DFT results

Within DFT (r2SCAN), Cd1 F6 Pd1 [R3̄, No. 148] is found to have a magnetic moment of 0.00 μB/formula unit.
K1 P4 Ru4 [Cmmm, No. 65] was studied in r2SCAN+rVV10, where its magnetic moment equals 0.00 μB/formula unit.
Within DFT (r2SCAN), Ag1 Cd1 Ga1 Se3 [C222₁, No. 20] is found to have a magnetic moment of 0.00 μB/formula unit.
Within PBEsol+U+SOC, Cr1 In2 O6 Sc1 [R3, No. 146] (remark: other calculations of this phase find no net moment) is found to have a magnetic moment of 3.0 μB/formula unit.
C12 Nb16 Sn5 [P6₃/mmc, No. 194] was studied in r2SCAN+rVV10, where its magnetic moment equals 0.00 μB/formula unit.
As2 Ba2 Mn1 O2 Zn2 [I4/mmm, No. 139] was studied in DFT (r2SCAN) (remark: the magnetic order is undecided), where its magnetic moment equals 0.00 μB/formula unit.
Mn2Au2O5 [R-3m] was studied in r2SCAN+U (remark: the magnetic order is undecided), where its magnetic moment equals 5.20 μB/formula unit.
Within DFT (r2SCAN), Co5 Ir1 [C2/m, No. 12] is found to have a magnetic moment of 10.01 μB/formula unit.